First-principles data

formula; space group; method; remark; result
ZnCoP2O7; P21/c; r²SCAN+U; -; "unit cell volume 484.0 Å³; number of atoms in the cell 44; volume per atom 11.00 Å³"
CdZn4Se2Te3; R3m; DFT-r2SCAN; -; "unit cell volume (hexagonal axes) 823.0 Å³; number of formula units Z 3; volume per atom 27.43 Å³"
TaNbCo; Fmmm; r²SCAN+rVV10; -; "unit cell volume 365.5 Å³; number of atoms in the cell 24"
ReAuP4; C2/m; DFT-r2SCAN; -; "unit cell volume 425.5 Å³; number of atoms in the cell 24; volume per atom 17.73 Å³"
TaTc; Pm-3m; DFT-r2SCAN; -; unit cell volume (2 atoms) 31.88 Å³
Nb5Si3P; P6_3/mcm; DFT-r2SCAN; -; unit cell volume (18 atoms) 280.8 Å³
PbSiGe2; R3m; DFT-PBE; -; "unit cell volume (hexagonal axes) 326.7 Å³; number of formula units Z 3"
CaGeSeO6; P312; MACE-MPA-0 (machine-learned potential); -; "unit cell volume 108.8 Å³; number of atoms in the cell 9"
cubic perovskite BaCrO3; Pm-3m; DFT-r2SCAN; not the ground state; unit cell volume (5 atoms) 60.07 Å³
La4Cu3Zn; Pmm2; DFT-r2SCAN; -; "unit cell volume (8 atoms) 201.8 Å³; volume per atom 25.23 Å³"
IrNi3Ge2Si2; Pm; DFT-PBE; -; "unit cell volume 109.2 Å³; number of atoms in the cell 8"
Ga3P2As; Imm2; PET-MAD-S 1.6+D3(BJ) (machine-learned potential); -; unit cell volume (12 atoms) 248.7 Å³
Al2NP; R3m; DFT (LDA); -; "unit cell volume (hexagonal axes) 176.2 Å³; number of atoms in the cell 12"
CrN; Pmmn; DFT-r2SCAN; -; "unit cell volume 134.6 Å³; number of atoms in the cell 12; volume per atom 11.22 Å³"
RuCo2NiSi8; R3m; DFT-PBE; -; "unit cell volume (hexagonal axes) 485.7 Å³; number of atoms in the cell 36; volume per atom 13.49 Å³"
TlGa3AlN5; R3m; DFT-PBEsol; -; unit cell volume (hexagonal axes, 30 atoms) 367.1 Å³